DFT results

| crystal | symmetry | theory | result |
|---|---|---|---|
| Ni1 Pd1 Rh1 S4 | Imma, #74 | r2SCAN meta-GGA | interband ε2 at 3 eV 14; interband ε2 at 5 eV 4.4 |
| Fe2 V1 Zn1 | Fm-3m, #225 | r2SCAN meta-GGA | μ0M 0.82 T; Fermi-level spin polarization -52 % |